DFT results

1. trigonal VMn₃Ge₂C₂ (space group No. 156): SevenNet-l3i5 (machine-learned potential) lowest optical phonon at the zone centre (negative if imaginary) 70.23 cm⁻¹
2. LaVF7 (space group P21/c): r2SCAN+U+rVV10 (remark: the magnetic order is undecided) largest atomic moment 0.77 μB, magnetisation 0.09 T, lead of parallel spins over the best other order 0.0 meV per magnetic atom
3. rhombohedral Ba₂OsBiO₆ (space group No. 148), uniaxially strained by +1.5% along [1-100], zero transverse strain: HSE06 (remark: not the ground state) largest spin moment on one atom 1.702 μB, energy relative to the unstrained cell 2.080 meV/atom, uniaxial stress, positive in tension 2.988 GPa
4. PtSi (space group Cmcm): PBEsol+SOC phonon energy below which half of the resistivity at 77 K lies 8.6 meV
5. orthorhombic YFe₅B₂ (space group No. 71), (112) surface plane: r2SCAN work function 3.89 eV
6. monoclinic Y₂Mn₂C₃ (space group No. 12): r2SCAN Neel temperature 598 K, mean field temperature 890 K, magnon bandwidth 419 meV, fastest magnon speed 94 km/s
7. trigonal Ce(HPO₃)₂ (space group No. 164): HSE06 electronic permittivity 3.16, refractive index 1.78, birefringence 0.178, reflectance below the gap 0.078, electronic polarisability 14.8 Å³ per formula unit
8. body-centered cubic vanadium metal, (001) surface plane, 8.9 Å thin film: r2SCAN+rVV10 (remark: doubtful: a missing or small moment may come from starting with too little spin, or none) work function 3.89 eV; vs measured: V (bcc, Im-3m): work function 4.3 eV (photoelectric emission)
9. Cr2MnGeN (space group Pmm2): r2SCAN states at the Fermi level 0.42 per eV per atom
10. hexagonal TlU₃O₉ (space group No. 191): r2SCAN density 7.61 g/cm³, energy above competing phases 43 meV/atom, cohesive energy 6.43 eV/atom, states at Fermi level 0.93 per eV per atom
11. rhombohedral NaYIn₂Br₆ (space group No. 146): r2SCAN+rVV10 field gradient Vzz (Na) 0.23 ×10²¹ V/m², field gradient's asymmetry (Na) 0.00, quadrupole coupling size (Na) 0.575 MHz, highest NQR line (Na) 0.287 MHz, field gradient Vzz (Y) 0.90 ×10²¹ V/m², field gradient's asymmetry (Y) 0.00
12. CaAg9Sn2 (space group R-3m): r2SCAN states at the Fermi level 0.34 per eV per atom
13. monoclinic SrCa₂YSe₄ (space group No. 10): r2SCAN+rVV10 interband ε2 (0.5 eV) 0.12, interband ε2 (0.75 eV) 0.06, interband ε2 (1 eV) 1.7, interband ε2 (1.25 eV) 1.1, interband ε2 (1.5 eV) 0.67, interband ε2 (2 eV) 0.64
14. RbNbOBr2Cl2 (space group C2): r2SCAN+rVV10 hole mass (along b) 0.93 m_e, hole mass (at 25° from [101]) 2.1 m_e, hole mass (at 2° from [10−1]) 29 m_e
15. cubic perovskite BaMoO₃, Te substitutional on Mo (TeMo), 25% Te-doped: r2SCAN (remark: doubtful: the cell's symmetry or starting geometry may have kept it from a lower structure) lattice constant a 4.109 Å, mean distance from the doped site to its 6 nearest neighbours 2.116 Å, change in volume per atom 5.330 %
16. monoclinic Sr₃Ce₂UN₆ (space group No. 12): r2SCAN net moment 0.00 μB/atom
17. monoclinic K₃NaRu₂O₈ (space group No. 15): r2SCAN elastic constant (C44) 15.0 GPa, elastic constant (C55) 14.0 GPa, elastic constant (C66) 19.0 GPa, elastic constant (C15) -1.5 GPa, elastic constant (C25) -5.3 GPa, elastic constant (C35) -8.3 GPa
18. hexagonal Mg₂W₃O₈ (space group No. 186): r2SCAN+U share of the heat-carrying phonons' scattering that is by four-phonon collisions at 300 K by the Boltzmann equation in r2SCAN+U 1.6 %
19. orthorhombic VSi₂O₆ (space group No. 61): r2SCAN+U effective density of valence states at 300 K 1.4e+21 per cm³, distance to the next valence band of its spin 0.00 eV, distance to the valence top of the other spin 1.33 eV
20. 2H-tungsten(IV) selenide, Fe substitutional on W (FeW), at the defect's most favorable μ limit: r2SCAN+rVV10 with HSE06 band edges formation energy with Fermi level at valence band top (charge -4) 7.36 eV
21. triclinic NiPd₂Zn₉ (space group No. 2): r2SCAN mean Bader charge (Ni) -0.24 e, mean Bader charge (Pd) -0.57 e, mean Bader charge (Zn) 0.15 e
22. Ru2CoAgAl6 (space group Amm2): r2SCAN density 6.414 g/cm³, mean distance to the nearest neighbour 2.542 Å, lattice constant a 4.391 Å, lattice constant b 4.394 Å, lattice constant c 14.24 Å, mean distance from the Co site to its 14 nearest neighbours 2.801 Å
23. Sr2PdH4 (space group I4/mmm), on the lattice of Ca2PdH4: r2SCAN elastic constant C33 121.7 GPa, elastic constant C44 30.42 GPa, Poisson's ratio (Hill average) 0.315, longitudinal speed of sound in a polycrystal 4.873 km/s, transverse speed of sound in a polycrystal 2.533 km/s, elastic Debye temperature 364.4 K
24. tetragonal CrRh₂Ir (space group No. 123): r2SCAN volume 13.6 Å³/atom